Compound  Symmetry  System  Theory  Remark  Result
Ca2Sc2O5 (130)  Cmcm  -  DFT-r2SCAN  -  surface ionization potential 4.30 eV
clinopyroxene zinc metasilicate (110)  -  terminated by O (out of SiO2) over SiO (out of SiO2) and O, from the bulk band edges  DFT-r2SCAN  -  surface ionization potential 8.94 eV
BaCa2O3  P-3m1  (10-12) surface  DFT-r2SCAN  -  surface ionization potential 3.72 eV
Ba3Y2Cu2PtO10  C2/m  (11-1) surface, ending in O over BaCu, from the bulk band edges  DFT-r2SCAN  -  surface ionization potential 4.15 eV
K4P2S6·4H2O (001)  P21/c  terminated by O (out of SO) over S (out of SO) and 2 H, from the bulk band edges  DFT-HSE06  -  surface ionization potential 5.57 eV
Ag2HgSiTe2Se2 (001)  C2  terminated by a half layer of Hg over Te, from the bulk band edges  r²SCAN+rVV10  -  surface ionization potential 5.13 eV
strontium calcium orthosilicate (10-1)  P21/m  terminated by Ca over O, from the bulk band edges  DFT-HSE06  -  surface ionization potential 5.15 eV
ScSbTe (001)  Pnma  -  DFT-r2SCAN  -  surface ionization potential 4.75 eV
nickel(II) metavanadate (11-1)  P-1  terminated by 3 O over Ni, from the bulk band edges  r²SCAN+U  -  surface ionization potential 7.62 eV
SnPbSe2  -  2D sheet, in the unit cell of SnHgSe2  DFT-PBEsol  doubtful  ionization potential 5.43 eV
Ca3Zn4ON4 (01-18)  R-3m  -  DFT-r2SCAN  -  surface ionization potential 3.31 eV
ordered Hf0.5Ti0.5O2 (101)  I-4m2  terminated by O over Hf, from the bulk band edges  DFT-HSE06  -  surface ionization potential 7.01 eV